Calculated properties

Ba2GaTaO6 (P4/mmm, No. 123) was studied in MACE-MPA-0 (machine-learned potential), where its volume of the conventional unit cell equals 138.3 Å³ and its number of formula units Z equals 1.